Simulation summary

YB3O6 [P63/m]
functional: r²SCAN
cell volume: 307.0 Å³
number of formula units Z: 2

NaAlGeO4 [Pc]
functional: r²SCAN
cell volume: 196.3 Å³
number of formula units Z: 2

Ca2Hg3Ge [R-3m]
functional: PBEsol
cell volume (hexagonal axes): 426.9 Å³
number of atoms in the cell: 18
volume per atom: 23.72 Å³

In2AlGaAs4 [Pm]
functional: PET-OMat-S (machine-learned potential)
cell volume (8 atoms): 212.0 Å³
volume per atom: 26.50 Å³

calcium titanium trioxide [Imma]
functional: r²SCAN
cell volume: 223.8 Å³
number of formula units Z: 4

MnIr2 [I4/mmm]
functional: r²SCAN
cell volume: 82.86 Å³
number of atoms in the cell: 6
volume per atom: 13.81 Å³

Cd5S3SeTe [Imm2]
functional: PBE
cell volume: 573.7 Å³
number of atoms in the cell: 20
volume per atom: 28.69 Å³

CaVSi2O6 [C2/c]
functional: r²SCAN
cell volume (Z = 4): 450.0 Å³

tetragonal diruthenium trisilicide [P-4c2]
functional: PET-OMat-S (machine-learned potential)
cell volume: 279.4 Å³
number of formula units Z: 4

Ir2Bi7I3 [Cm]
functional: r²SCAN+rVV10
cell volume (24 atoms): 826.6 Å³
volume per atom: 34.44 Å³

InGaPAs [R3m]
functional: r²SCAN
cell volume (hexagonal axes): 582.2 Å³
number of atoms in the cell: 24
volume per atom: 24.26 Å³

Ba3In2As2P2 [Cm]
functional: SevenNet-0 (machine-learned potential)
cell volume: 567.5 Å³
number of atoms in the cell: 18